At the DFT-r2SCAN level, Co1 Na1 Se3 V1 (P2₁/m) shows a Co atomic magnetic moment μ(Co) of 2.05 Bohr magnetons and a V atomic magnetic moment μ(V) of -1.56 Bohr magnetons.

At the DFT-r2SCAN level, La3 O12 Ru1 Sr3 Zn2 (Cm) shows an electron DOS mass mde of 8.1 m0, a Nc at 300 K of 5.8e+20 per cm³, an energy offset of the next same-spin conduction band of 0.02 eV, an effective mass of a hole (m*h) of 0.82 m0, a DOS effective mass m*_DOS (holes) of 1.9 m0 and a valence band effective density of states Nv at 300 K of 6.4e+19 per cm³.

According to DFT-r2SCAN, La3YAg4 (P4/mmm) has a principal component of the electric field gradient at the yttrium site of 3.20 ×10²¹ V/m² and an yttrium electric field gradient (EFG) asymmetry parameter of 0.00.

When CaSe (B1, Fm-3m) is measured, the refractive index is 2.274 (at 589 nm). According to r2SCAN, of the electrons alone, at long wavelengths, B3 CaSe has an optical birefringence of 0.000 and a RI of 1.911.

At the rVV10 level, Br3 Cl1 I4 Sr4 (P1) shows a bulk modulus B0 of 14 GPa.

At the Boltzmann equation in the hybrid HSE06 level, AgIn2SbTe2 (I-4m2) shows a relative coherence contribution to the lattice thermal conductivity at 300 K (BTE, HSE06) of 2.14 %, a ratio of largest to smallest principal lattice thermal conductivity at 300 K from the phonon Boltzmann equation at the HSE06 level of 1.64, a HSE06 Boltzmann-transport lattice thermal conductivity κl along the poorest-conducting direction at 300 K of 2.16 W/m·K, an average phonon broadening relative to mode frequency at 300 K from the BTE with the HSE06 hybrid functional of 2.99 % and a directionally averaged HSE06 κL at 300 K of 3.07 W/m·K.

At the r2SCAN+rVV10 shifted to the HSE06 gap level, C₁₅H₁₂N₄O₄S (P1̄) shows a refractive index at 589 nm for light polarized at 22° to a of 1.68, a refractive index for 589 nm light polarised at an angle of 40° to the b-axis of 2.00 and a refractive index (589 nm, 43° from c) of 2.33.

According to r2SCAN+rVV10, CuAu-type NaBi has a Bi NQCC (absolute value) of 795 MHz and a frequency of the uppermost Bi NQR line of 132 MHz.

At the DFT-r2SCAN level, K2 O5 S2 (P2₁/m) shows an electron effective mass of 2.60 m0.

According to HSE06 + spin-orbit coupling, Al0.875Ga0.125As0.5625P0.4375/GaAs0.6875P0.3125 on GaAs0.6875P0.3125(001) has a conduction-band edge of GaAs₀.₆₈₇₅P₀.₃₁₂₅ above that of Al₀.₈₇₅Ga₀.₁₂₅As₀.₅₆₂₅P₀.₄₃₇₅ of 0.274 eV, a valence-band edge of Al₀.₈₇₅Ga₀.₁₂₅As₀.₅₆₂₅P₀.₄₃₇₅ above that of GaAs₀.₆₈₇₅P₀.₃₁₂₅ of -0.574 eV, a theoretical Eg(Al₀.₈₇₅Ga₀.₁₂₅As₀.₅₆₂₅P₀.₄₃₇₅) of 2.016 eV and a theoretical Eg(GaAs₀.₆₈₇₅P₀.₃₁₂₅) of 1.716 eV.

According to DFT-r2SCAN, P1 Pd3 Sn2 (Cmc2₁) has an average QTAIM atomic volume of Pd of 17.6 Å³, an average QTAIM atomic volume of Sn of 20.3 Å³ and an average QTAIM atomic volume of P of 15.8 Å³.

According to DFT-r2SCAN, CsRb2NpF6 (C2/m) has a magnetisation μ0M of 0.19 T.

At the CAM-B3LYP level, Hg2SnSiP4 (Fmm2) shows a theoretical band gap of 3.07 eV.

According to a dielectric-dependent hybrid + spin-orbit coupling, KTaO3/La0.5Y0.5Al0.25Sc0.75O3 on KTaO3(001) has a valence-band edge of KTaO₃ above that of La₀.₅Y₀.₅Al₀.₂₅Sc₀.₇₅O₃ of -0.0677 eV, a theoretical Eg(KTaO₃) of 3.77 eV and a theoretical Eg(La₀.₅Y₀.₅Al₀.₂₅Sc₀.₇₅O₃) of 6.37 eV.

At the r2SCAN with HSE06 band edges level, a Lu vacancy (VLu) in Ge2 Lu2 O7 (P1̄) (atomic position 2i: 0.23, 0.45, 0.24) (remark: further charges may be stable) shows a PL FWHM (300 K, electron capture, initial charge -2) of 0.68 eV.

At the DFT-r2SCAN level, Nb1 Rh2 Zr6 (C2/m) shows a principal component of the electric field gradient at the niobium site of 6.91 ×10²¹ V/m², a niobium electric field gradient (EFG) asymmetry parameter of 0.05, a Nb NQCC (absolute value) of 53.4 MHz, a frequency of the uppermost Nb NQR line of 8.91 MHz, a principal component of the electric field gradient at the rhodium site of -5.05 ×10²¹ V/m² and a rhodium electric field gradient (EFG) asymmetry parameter of 0.07.